compound; space group; method; remark; result
AsCd2Se2Y; P-3m1, No. 164; r2SCANh; -; net moment per formula unit 0.00 μB
BaFe2Se3; Pnma, No. 62; HSE06+D3; in its own antiferromagnetic order; total spin moment 0.00 μB per formula unit